Rb2MgSnCl6 (Fm-3m) | r2SCAN+rVV10 | electron density-of-states effective mass: 1.2 m₀ | conduction band effective density of states Nc at room temperature: 3.5e+19 cm⁻³ | energy separation between the two lowest conduction bands: 1.15 eV | mh: 1.5 m₀ | mh* (DOS): 7.0 m₀ | NV (300 K): 4.7e+20 cm⁻³
Nd4Sb3 (I-43d) | r2SCAN+rVV10 | square root of the per-axis mean-square displacement (MSD) of Nd at 298 K: 0.095 angstrom | square root of the per-axis mean-square displacement (MSD) of Sb at 298 K: 0.091 angstrom
MgHg2Se3 (Imm2), (132) surface, top layer MgHg2Se3, then MgHg2Se3, from the bulk band edges | DFT-HSE06 | E_vac − E_VBM: 6.04 eV
Sr2Pd2Sn (Fdd2) | DFT-r2SCAN | theoretical energy gap including spin-orbit interaction: 0.00 eV
La2ZnBi4 (P-4m2) | r2SCAN+rVV10 | modulus of rigidity (G): 31.4 GPa | Young's modulus: 79.6 GPa | Poisson's ratio σ: 0.27 | theoretical density: 9.20 g cm⁻³ | bulk modulus: 54.9 GPa | AU: 0.55
Mn2CoGe (Imm2) | DFT-r2SCAN | ΔE for the lowest-energy site swap of two unlike atoms: 0.20 eV
Ti3Ni2Pd2P4 (Pm) | DFT-r2SCAN | ε″ (interband, 3 eV): 14 | ε″ (interband, 5 eV): 7.4
Rb2AgF6 (I4/mmm) | DFT-HSE06 | theoretical min. direct gap: 2.07 eV
a-Si0.84Al0.1Sc0.06O1.672N0.165 | DFT-r2SCAN (remark: a learned potential made the glass) | formation energy per atom: -2.759 eV atom⁻¹
GaSbF6 (C2/m) | DFT-r2SCAN | atomic volume: 15.4 Å³/atom
zinc-blende InP, interstitial chlorine atom, at the chemical potential limit most favorable to the defect | r2SCAN+rVV10 with HSE06 band edges | defect formation energy E^f for a mid-gap Fermi level: 2.62 eV
Ba2CaUO6 (Fm-3m) | DFT-PBEsol | theoretical VBM–CBM gap: 2.26 eV
Li2ZnGa (F-43m) | DFT-r2SCAN | abs. cross section per particle volume (small sphere in water, 400–700 nm): 27 μm²/μm³ | abs. cross section per particle volume (small sphere in water, 700–1350 nm): 1.8 μm²/μm³
CdTlAs3O6 (R3) | DFT-HSE06 | enthalpy of formation: -1.11 eV atom⁻¹
Cr2InB (P63/mmc), on the lattice of Cr2AlB | DFT-r2SCAN | lowest q = 0 optical phonon frequency ν_opt (minus sign if imaginary): 91.25 1/cm
BaBi2B4O10 (P21/c), substitutional praseodymium impurity at the bismuth site, at (0.48, 0.18, 0.62) on a 4e lattice site | r2SCAN with HSE06 band edges (remark: further charges may be stable) | emission FWHM at room temperature for electron capture in charge state +1: 0.74 eV